First-principles data

Q: What does r²SCAN with spin–orbit coupling give for electrons in the conduction band of Ba₂Ta₂O₇ (Cmcm)?
A: The highest power factor normalised by the relaxation time at 300 K with a Seebeck coefficient of magnitude no less than 100 microvolts per K is 4.7 ×10¹⁰ W/(m K² s).

Task: estimate the r²SCAN+rVV10 result for Rb₂AgVSe₄(100) (Fddd) (d_slab = 5.9 Å) (remark: doubtful: it includes the strain energy of another functional's geometry).
Answer: surface energy γ 0.7 J/m²